La6AlSn (P4/mmm) was studied in r2SCAN, where its magnetic moment per atom equals 0.1 μB/atom.
Within r2SCAN, the La-Ni compound La₃Ni (Pnma) is found to have a magnetic moment per atom of 0.1 μB/atom.
Within r²SCAN+rVV10, the silver bismuth chloride Ag₃BiCl₇ (Cm) is found to have a magnetic moment per atom of 0.0 μB/atom.
When Na5V3F14 (chiolite type) is measured, the saturation moment per atom is 0.0882 μB. the sodium vanadium fluoride Na₅V₃F₁₄ (P4/mnc) was studied in r²SCAN+U (remark: the magnetic order is undecided), where its magnetic moment per atom equals 0.0 μB/atom.